[r2SCAN+rVV10] C7H8S [P21/c]: mean Bader charge (C) = -0.05 e, mean Bader charge (H) = 0.05 e, mean Bader charge (S) = -0.01 e
[DFT (PBEsol)] CaTi2Ge2O9 [No. 167]: net moment = 0.00 μB per atom
[HSE06 + spin-orbit coupling] Cu2ZnSiSe2S2 [No. 42], electron transport: highest power factor over relaxation time (with a coefficient of at least 100 microvolt per K, 300 K) = 1.8 ×10¹⁰ W/(m K² s), highest power factor over relaxation time (with a coefficient of at least 100 microvolt per K, 600 K) = 6.1 ×10¹⁰ W/(m K² s)
[r2SCAN+rVV10] spinel nickel germanate, biaxially strained by -2% in the (001) plane: volume = 9.6 Å³ per atom
[r2SCAN+rVV10] CrSn3P4 [No. 4] (remark: the magnetic order is undecided): largest atomic moment = 2.78 μB, magnetisation = 0.14 T, size of the spin polarisation at Fermi level = 63 %, lead of parallel spins over the best other order = 3 meV per magnetic atom
[HSE06 hybrid DFT] (NH4)2VF5 [No. 62]: calculated least direct gap = 3.81 eV
[rSCAN] Nb2CuGe [P4/mmm] (remark: doubtful: it includes the strain energy of another functional's geometry): energy of formation = -0.18 eV per atom
[PET-OMat-S (machine-learned potential)] ordered Ge0.5Si1.5C3 [No. 8], at p = 10 GPa: lowest optical phonon at the zone centre (negative if imaginary) = 150.2 cm⁻¹
[r2SCAN meta-GGA] UP2O8Cl [C2/m]: hole mass (at 9° from c) = 37 m_e
[r2SCAN with HSE06 band edges] Cs2LiAl3F12 [No. 166], fluorine interstitial: unpaired electrons (charge 0) = 1, unpaired electrons (charge -1) = 0.00
[r2SCAN meta-GGA] Sc2RhCu [No. 51]: volume = 16.8 Å³ per atom
[r2SCAN meta-GGA] Ba2Mg2GeSi [No. 187]: calculated band gap = 0.15 eV
[r2SCAN meta-GGA] strontium gallium tantalate [No. 87]: density = 7.05 g/cm³, energy above competing phases = -36 meV/atom, cohesive energy = 6.17 eV/atom
[HSE06 hybrid DFT] amorphous Zr18.18Al18.18O63.64 (at.%), substitutional manganese impurity at the zirconium site, mean value for the sites sampled (remark: this method missed its lab check; a learned potential made the glass): vertical level above valence band (charge -2 to -1) = 1.29 eV, vertical level below conduction band (charge -2 to -1) = 3.98 eV
[r2SCAN + spin-orbit coupling] Sr2Sn3O8 [No. 12], hole carriers (remark: The holes are so heavy that they may hop rather than move in bands, which the calculation assumes): highest power factor over relaxation time (300 K) = 14 ×10¹⁰ W/(m K² s), highest power factor over relaxation time (600 K) = 20 ×10¹⁰ W/(m K² s), highest power factor over relaxation time (900 K) = 23 ×10¹⁰ W/(m K² s)
[r2SCAN + spin-orbit coupling] strontium orthovanadate [No. 166], hole carriers: highest power factor over relaxation time (300 K) = 30 ×10¹⁰ W/(m K² s), highest power factor over relaxation time (600 K) = 40 ×10¹⁰ W/(m K² s), highest power factor over relaxation time (900 K) = 39 ×10¹⁰ W/(m K² s)
[r2SCAN+U+rVV10] KPbMnCl6 [No. 15]: field gradient Vzz (K) = -1.16 ×10²¹ V/m², field gradient's asymmetry (K) = 0.56, quadrupole coupling size (K) = 1.69 MHz, highest NQR line (K) = 0.887 MHz, field gradient Vzz (Pb) = 17.4 ×10²¹ V/m², field gradient's asymmetry (Pb) = 0.25
[r2SCAN+rVV10] CsGaC9SbTe [No. 8]: density = 3.77 g/cm³, energy above competing phases = 80 meV/atom, cohesive energy = 6.18 eV/atom, states at Fermi level = 0.07 per eV per atom
[r2SCAN+rVV10] R-3m Bi(0001) on I41/a SrMoO4(001) (remark: this method failed a lab check: work of separation): work of separation = 0.288 J/m²
[r2SCAN+rVV10] Mn6BGe2 [No. 157]: density of states within about 0.4 eV of the Fermi level = 0.484 states/eV per atom, spin polarisation near the Fermi level = -30.03 %, largest spin moment on one atom = 3.362 μB
[r2SCAN meta-GGA] Li2CrS3 [No. 15]: volume = 15.8 Å³ per atom
[DFT (PBEsol)] ordered Mg0.8Cd0.2Te [No. 160], (11-20)-oriented surface, 4.6 Å thick film: surface ionization energy = 5.83 eV
[HSE03] LaIr2B2N [No. 139], under uniaxial strain of +1.6% in the [001] direction: lowest optical phonon at the zone centre (negative if imaginary) = 103.1 cm⁻¹
[r2SCAN meta-GGA] CaFeRuSi2 [I-4m2] (remark: metallic, and in good metals electrons carry most of the heat): bulk over shear modulus = 1.78, longitudinal sound speed = 6.42 km/s, transverse sound speed = 3.64 km/s, mean sound speed = 4.04 km/s, Debye temperature = 475 K, minimum lattice thermal conductivity = 1.2 W/(m K)
[r2SCAN meta-GGA] Y3Ag2Si4 [No. 12]: states at the Fermi level = 0.34 per eV per atom
[r2SCAN meta-GGA] FeNiGaAl [No. 47]: electrons per atom (filled shells, Ga 4p) = 2.5, band centre from the Fermi level (filled shells, Ga 4p) = -4.20 eV, electrons per atom (filled shells, Al 3p) = 2.3, band centre from the Fermi level (filled shells, Al 3p) = -4.19 eV
[revTPSS] Zr3Ga [No. 221]: density of states within about 0.2 eV of the Fermi level = 0.700 states/eV per atom, mean Fermi velocity = 3.666 10⁵ m/s
[r2SCAN+rVV10] Cu2CdSnTe3Se [No. 8]: density = 6.02 g/cm³, energy above competing phases = 25 meV/atom, cohesive energy = 3.19 eV/atom
[r2SCAN+rVV10] Rb2PbZnCl6 [No. 148]: energy of formation = -1.78 eV per atom
[r2SCAN+rVV10 with HSE06 band edges] tetragonal MoSi2(001)/α-Li2O(111), lattice match 2 (remark: this method failed a lab check: a barrier's change between two metals on one substrate): electron barrier = 4.41 eV, hole barrier = 2.26 eV
[BEEF-vdW] Zr4Ir [No. 87]: energy of formation = -0.38 eV per atom
[r2SCAN meta-GGA] TaW3 [No. 63], neutral tungsten monovacancy, 8g site at (0.25, 0.37, 0.25), under W-rich conditions: unrelaxed formation energy = 4.22 eV, change of net moment = 0.0 μB